Simulation summary

According to r²SCAN, Y2Rh3ZnSi4 (P-4m2) has a nearest-neighbour bond length d(Rh–Si) of 2.35 Å, a nearest-neighbour bond length d(Zn–Si) of 2.48 Å and a nearest-neighbour bond length d(Y–Si) of 3.09 Å.
At the r²SCAN+rVV10 level, CaSn₂Te₃ (P3̄m1, no. 164) shows a nearest-neighbour bond length d(Sn–Te) of 3.17 Å and a nearest-neighbour bond length d(Ca–Te) of 3.18 Å.